CuNCO (P21/m) was studied in rev-vdW-DF2, where its direction-averaged hole mass m_h (harmonic mean) equals 1.679 m_e, its modulus of rigidity (Hill average) equals 6.29 GPa, its Hill-averaged Young's modulus equals 16.38 GPa and its Poisson's ratio (Voigt–Reuss–Hill average) equals 0.302. Within r2SCAN meta-GGA, Zr4RhAl (I422) is found to have a main component V_zz of the EFG tensor at Al of 1.03 ×10²¹ V/m², a quadrupole asymmetry parameter for aluminum of 0.00, an abs(C_Q) for Al of 3.67 MHz and an Al NQR frequency ν_NQR (highest line) of 1.10 MHz.